chalcopyrite CuAlS2 (space group I-42d) was studied in PBEsol+D3(BJ)+U, where its volume of the conventional unit cell equals 281.7 Å³ and its number of atoms in the cell equals 16.
Within HSE12s, tetragonal TaZnAl2 (space group P4/mmm) is found to have a volume of the conventional unit cell (Z = 1) of 61.58 Å³.
Sc2FeAl4Ge2 (space group I4/mmm) was studied in HSE, where its volume of the conventional unit cell (Z = 2) equals 303.6 Å³.
hexagonal Sr2FeCuP2 (space group P-6m2) was studied in r²SCAN (remark: not the ground state), where its volume of the conventional unit cell equals 127.8 Å³ and its number of formula units Z equals 1.
Mg4MnNi3O8 (space group R-3m) was studied in PBE+U, where its volume of the conventional unit cell (hexagonal axes) equals 466.1 Å³ and its number of formula units Z equals 3.
Within MACE-MPA-0 (machine-learned potential), Sc4InAl (space group P-6m2) is found to have a volume of the conventional unit cell of 134.3 Å³ and a number of formula units Z of 1.
ZnTe (space group F-43m) was studied in GGA-PBEsol, where its volume of the conventional unit cell equals 224.0 Å³ and its number of formula units Z equals 4.
Ga6Al2NP7 (space group Pm) was studied in GFN1-xTB (tight binding), where its volume of the conventional unit cell equals 335.7 Å³, its number of formula units Z equals 1 and its volume per atom equals 20.98 Å³.
Within HSE06+D3, monoclinic In2TeSe (space group Cm) is found to have a volume of the conventional unit cell of 802.8 Å³ and a number of formula units Z of 6.
Within HSE, tetragonal Ta2MoC2Si (space group I4mm) is found to have a volume of the conventional unit cell of 159.1 Å³ and a number of formula units Z of 2.
monoclinic C8H16BrCoN4O5 (space group P2_1/m) was studied in r²SCAN+rVV10, where its volume of the conventional unit cell (70 atoms) equals 678.3 Å³.
tetragonal Au2CuPS4 (space group I-4) was studied in r²SCAN+D3(BJ), where its volume of the conventional unit cell (16 atoms) equals 307.3 Å³.
tetragonal Li2InGaO4 (space group I-4) was studied in SCAN+rVV10, where its volume of the conventional unit cell (16 atoms) equals 185.5 Å³.
Within r²SCAN, SrCa2YPd (space group P4/mmm) is found to have a volume of the conventional unit cell (5 atoms) of 183.6 Å³ and a volume per atom of 36.71 Å³.
Within HSE06+D3, orthorhombic NdFeTe3 (space group Pnma) is found to have a volume of the conventional unit cell (Z = 4) of 511.4 Å³ and a volume per atom of 25.57 Å³.
Within r²SCAN, Ac2ZnIn (space group Fm-3m) is found to have a volume of the conventional unit cell (16 atoms) of 523.2 Å³ and a volume per atom of 32.70 Å³.
Within GGA-PBEsol, ZrMoSi (space group Pnma) is found to have a volume of the conventional unit cell (12 atoms) of 198.1 Å³.
Within GGA-PBE, orthorhombic Sr2Be2SbAs3 (space group Imm2) is found to have a volume of the conventional unit cell of 358.1 Å³ and a number of atoms in the cell of 16.
orthorhombic LiTcO4 (space group Cmcm) was studied in GGA-PBE, where its volume of the conventional unit cell (24 atoms) equals 344.9 Å³.
MgGeP2 (space group I-42d) was studied in r²SCAN, where its volume of the conventional unit cell (16 atoms) equals 353.0 Å³.
Within PET-MAD-S 1.6 (machine-learned potential), triclinic Ag6BiSbS4Se4 (space group P1) is found to have a volume of the conventional unit cell (16 atoms) of 410.3 Å³.
orthorhombic Ce3Pt4Ge2Si2 (space group Immm) was studied in MACE-MPA-0 (machine-learned potential), where its volume of the conventional unit cell equals 438.9 Å³ and its number of formula units Z equals 2.
bcc Cr was studied in SCAN, where its volume of the conventional unit cell (2 atoms) equals 22.16 Å³ and its volume per atom equals 11.08 Å³.
orthorhombic CoNiB (space group Ima2) was studied in MACE-MPA-0 (machine-learned potential), where its volume of the conventional unit cell (Z = 4) equals 104.7 Å³.
monoclinic Y2NiFeO6 (space group P2_1/c) was studied in r²SCAN+U, where its volume of the conventional unit cell equals 219.8 Å³ and its number of atoms in the cell equals 20.
MoN (space group R3m) was studied in HSE, where its volume of the conventional unit cell (hexagonal axes, Z = 6) equals 117.1 Å³.
cubic RhPdIn2 (space group Fm-3m) was studied in HSE, where its volume of the conventional unit cell (16 atoms) equals 270.5 Å³.
Co2NiGe (space group Fm-3m) was studied in GGA-PBEsol, where its volume of the conventional unit cell equals 176.1 Å³, its number of atoms in the cell equals 16 and its volume per atom equals 11.01 Å³.
Within r²SCAN, hexagonal SrPdP (space group P-6m2) is found to have a volume of the conventional unit cell (Z = 1) of 66.14 Å³.
Within r²SCAN+D3(BJ), orthorhombic ordered Sn0.25Ge0.75O2 (space group Cmmm) is found to have a volume of the conventional unit cell of 239.7 Å³ and a number of atoms in the cell of 24.
Within r²SCAN, monoclinic ZrTe2 (space group C2/m) is found to have a volume of the conventional unit cell (12 atoms) of 326.4 Å³ and a volume per atom of 27.20 Å³.
tetragonal AgBF5 (space group P4/n) was studied in SevenNet-l3i5 (machine-learned potential), where its volume of the conventional unit cell equals 190.4 Å³, its number of atoms in the cell equals 14 and its volume per atom equals 13.60 Å³.